Crystal	Symmetry	Functional	Remark	Total spin moment [μB/formula unit]
Pb2Bi2Te5	#164	r2SCAN+rVV10	-	0.00
KCr2F7	#65	DFT-HSE06	not the ground state	6.0
PbSnO4	#18	DFT-HSE06	-	0.00
NpAsS	#129	DFT-PBEsol	another spin order may be lower	3.57
NaLiSrGeO4	I-4	DFT-HSE06	-	0.00
Ag6TcF12	R-3	DFT-r2SCAN	-	1.00
Hf6Co5Ru	Immm	DFT-r2SCAN	-	5.05
Pd4AuIn	#123	r2SCAN+rVV10	-	0.00
Mn2Pt6Ni	#69	DFT-PBEsol	not the ground state	8.25
SnNbS4	#164	DFT-r2SCAN	the magnetic order is undecided	0.67
HfFeCo4	#216	DFT-r2SCAN	-	8.74
La5Pt2Te	#140	DFT-PBE	-	0.00